Calculated properties

Formula, Space group, Theory, Mean linear thermal expansion at 300 K by r2SCAN [10⁻⁶/K], Mean linear thermal expansion from 300 to 1000 K by r2SCAN [10⁻⁶/K], Mean Grüneisen parameter at 300 K by r2SCAN, Thermal pressure coefficient at 300 K by r2SCAN [MPa/K]
vanadium(II) oxide, #59, "r2SCAN, quasi-harmonic to first order", 8.1, 9.8, 1.31, 4.38